[N12-SX] CsLaTeS (P1) (remark: doubtful: it includes the strain energy of another functional's geometry): energy relative to the composition-weighted average of CsLaS2 and CsLaTe2 in their R-3m forms = 26.90 meV per atom